Calculated properties

According to DFT (r2SCAN), Ge1 Rh1 Si2 Sr1 (space group I4mm) has an energy above the convex hull of 43 meV/atom, an energy of cohesion of 4.71 eV/atom, a DOS at the Fermi level of 0.35 per eV per atom, a band value of the electronic specific heat coefficient of 4.20 mJ/(mol K²) and a calculated density of 5.66 g/cm3. According to PBEsol+DMFT, C8 Nb1 Si3 W4 (space group P3m1) has an electronic heat capacity coefficient of 17.18 mJ/(mol K²). According to PBEsol+DMFT, Ru2Rh (space group P63/mmc) has an electronic heat capacity coefficient of 8.712 mJ/(mol K²). At the r2SCAN+U, quasi-harmonic to first order, at constant pressure, with the electrons' part, if any level, A-site-ordered perovskite YCu₃Cr₄O₁₂ shows a heat capacity at constant pressure at room temperature (r2SCAN+U) of 368 J/(mol K).